Calculated properties

Crystal & Space group & Method & Result \\
\hline
ordered Rb$_{0.5}$Li$_{0.5}$Br & R$\bar{3}$m & r²SCAN0+SOC & cell volume (hexagonal axes, 12 atoms) 355.5 Å³; volume per atom 29.63 Å³ \\
Sn4S6TeSe & Cm & r²SCAN+rVV10 & unit-cell volume 607.7 Å³; number of formula units Z 2 \\